DFT results

Calculations on Tl$_{2}$MgHfSe$_{4}$ in C2/c with r²SCAN+rVV10 yield a DOS effective mass of electrons m$_{de}$ of 1.37 mₑ, a m*$_{e}$ along the lightest axis of 0.70 mₑ, an effective electron mass m$_{n}$* in the direction of largest mass of 1.14 mₑ, an energy separation to the next conduction band at the CBM of 0.39 eV, a DOS effective mass m$_{d}$* for holes of 0.34 mₑ and a hole effective mass in the lightest direction of 0.13 mₑ.

Calculations on LiCrTiS$_{4}$ in P2/m with r²SCAN+rVV10 yield a DOS effective mass of electrons m$_{de}$ of 1.18 mₑ, a m*$_{e}$ along the lightest axis of 0.21 mₑ, an effective electron mass m$_{n}$* in the direction of largest mass of 6.48 mₑ, an energy separation to the next conduction band at the CBM of 0.61 eV, a DOS effective mass m$_{d}$* for holes of 1.35 mₑ and a hole effective mass in the lightest direction of 0.36 mₑ.

With r²SCAN+rVV10, we obtain for Cd$_{3}$(BO$_{3}$)$_{2}$ in R-3c a DOS effective mass of electrons m$_{de}$ of 0.34 mₑ, a m*$_{e}$ along the lightest axis of 0.33 mₑ, an effective electron mass m$_{n}$* in the direction of largest mass of 0.40 mₑ, an energy separation to the next conduction band at the CBM of 3.02 eV, a DOS effective mass m$_{d}$* for holes of 24.74 mₑ and a hole effective mass in the lightest direction of 4.35 mₑ.

With r²SCAN+rVV10, we obtain for Na$_{2}$CaSbH in P4/mmm a DOS effective mass of electrons m$_{de}$ of 0.80 mₑ, a m*$_{e}$ along the lightest axis of 0.44 mₑ, an effective electron mass m$_{n}$* in the direction of largest mass of 0.47 mₑ, an energy separation to the next conduction band at the CBM of 0.00 eV, a DOS effective mass m$_{d}$* for holes of 0.94 mₑ and a hole effective mass in the lightest direction of 0.36 mₑ.

With r²SCAN+rVV10, we obtain for SnI2 in Pnma a DOS effective mass of electrons m$_{de}$ of 1.258 mₑ, a m*$_{e}$ along the lightest axis of 0.30 mₑ, an effective electron mass m$_{n}$* in the direction of largest mass of 0.693 mₑ, an energy separation to the next conduction band at the CBM of 0.27 eV, a DOS effective mass m$_{d}$* for holes of 1.774 mₑ and a hole effective mass in the lightest direction of 0.842 mₑ.

With r²SCAN+rVV10, we obtain for CsMnBi in P4/nmm a DOS effective mass of electrons m$_{de}$ of 0.53 mₑ, a m*$_{e}$ along the lightest axis of 0.33 mₑ, an effective electron mass m$_{n}$* in the direction of largest mass of 1.27 mₑ, an energy separation to the next conduction band at the CBM of 0.04 eV, a DOS effective mass m$_{d}$* for holes of 2.15 mₑ and a hole effective mass in the lightest direction of 0.50 mₑ.

Calculations on InAl$_{2}$N$_{3}$ in Cmc2$_{1}$ with r²SCAN+rVV10 yield a DOS effective mass of electrons m$_{de}$ of 0.28 mₑ, a m*$_{e}$ along the lightest axis of 0.28 mₑ, an effective electron mass m$_{n}$* in the direction of largest mass of 0.29 mₑ, an energy separation to the next conduction band at the CBM of 2.39 eV, a DOS effective mass m$_{d}$* for holes of 2.10 mₑ and a hole effective mass in the lightest direction of 0.86 mₑ.

Calculations on Li$_{6}$HfTi$_{2}$N$_{6}$ in P-3 with r2SCAN yield a DOS effective mass of electrons m$_{de}$ of 3.76 mₑ, a m*$_{e}$ along the lightest axis of 0.73 mₑ, an effective electron mass m$_{n}$* in the direction of largest mass of 6.98 mₑ, an energy separation to the next conduction band at the CBM of 0.84 eV, a DOS effective mass m$_{d}$* for holes of 1.71 mₑ and a hole effective mass in the lightest direction of 0.50 mₑ.

Calculations on tetragonal SiS$_{2}$ in I-42d with r2SCAN yield a DOS effective mass of electrons m$_{de}$ of 0.54 mₑ, a m*$_{e}$ along the lightest axis of 0.39 mₑ, an effective electron mass m$_{n}$* in the direction of largest mass of 0.64 mₑ, an energy separation to the next conduction band at the CBM of 1.25 eV, a DOS effective mass m$_{d}$* for holes of 3.28 mₑ and a hole effective mass in the lightest direction of 1.32 mₑ.

Calculations on LiInO$_{2}$ in Pna2$_{1}$ with r²SCAN+rVV10 yield a DOS effective mass of electrons m$_{de}$ of 0.35 mₑ, a m*$_{e}$ along the lightest axis of 0.35 mₑ, an effective electron mass m$_{n}$* in the direction of largest mass of 0.37 mₑ, an energy separation to the next conduction band at the CBM of 3.18 eV, a DOS effective mass m$_{d}$* for holes of 2.93 mₑ and a hole effective mass in the lightest direction of 1.64 mₑ.

With r2SCAN, we obtain for Ca$_{3}$SnH$_{2}$ in Cmcm a DOS effective mass of electrons m$_{de}$ of 0.40 mₑ, a m*$_{e}$ along the lightest axis of 0.15 mₑ, an effective electron mass m$_{n}$* in the direction of largest mass of 0.72 mₑ, an energy separation to the next conduction band at the CBM of 0.75 eV, a DOS effective mass m$_{d}$* for holes of 0.89 mₑ and a hole effective mass in the lightest direction of 0.21 mₑ.

Calculations on Te$_{2}$S in C2 with r2SCAN yield a DOS effective mass of electrons m$_{de}$ of 0.42 mₑ, a m*$_{e}$ along the lightest axis of 0.30 mₑ, an effective electron mass m$_{n}$* in the direction of largest mass of 0.83 mₑ, an energy separation to the next conduction band at the CBM of 0.48 eV, a DOS effective mass m$_{d}$* for holes of 2.12 mₑ and a hole effective mass in the lightest direction of 0.21 mₑ.

Calculations on Ba$_{8}$HfSn$_{7}$O$_{24}$ in Pm-3m with r2SCAN yield a DOS effective mass of electrons m$_{de}$ of 0.26 mₑ, a m*$_{e}$ along the lightest axis of 0.27 mₑ, an effective electron mass m$_{n}$* in the direction of largest mass of 0.27 mₑ, an energy separation to the next conduction band at the CBM of 2.90 eV, a DOS effective mass m$_{d}$* for holes of 6.48 mₑ and a hole effective mass in the lightest direction of 2.02 mₑ.

Calculations on BiCl3 in P6322 with r²SCAN+D4 yield a DOS effective mass of electrons m$_{de}$ of 1.13 mₑ, a smallest vertical gap to the next band up among states near the conduction band edge of 0.00 eV, a m*$_{e}$ along the lightest axis of 0.31 mₑ, an effective electron mass m$_{n}$* in the direction of largest mass of 0.86 mₑ, an energy separation to the next conduction band at the CBM of 0.03 eV and a DOS effective mass m$_{d}$* for holes of 1.43 mₑ.

With r²SCAN+U, we obtain for delafossite CuFeO$_{2}$ a DOS effective mass of electrons m$_{de}$ of 2.66 mₑ, a smallest vertical gap to the next band up among states near the conduction band edge of 0.07 eV, a m*$_{e}$ along the lightest axis of 1.61 mₑ, an effective electron mass m$_{n}$* in the direction of largest mass of 2.37 mₑ, an energy separation to the next conduction band at the CBM of 0.15 eV and a DOS effective mass m$_{d}$* for holes of 11.82 mₑ.

Calculations on Hg$_{2}$AsI in Pmma with r²SCAN+D4 yield a DOS effective mass of electrons m$_{de}$ of 0.10 mₑ, a smallest vertical gap to the next band up among states near the conduction band edge of 0.87 eV, a m*$_{e}$ along the lightest axis of 0.05 mₑ, an effective electron mass m$_{n}$* in the direction of largest mass of 0.18 mₑ, an energy separation to the next conduction band at the CBM of 0.98 eV and a DOS effective mass m$_{d}$* for holes of 2.67 mₑ.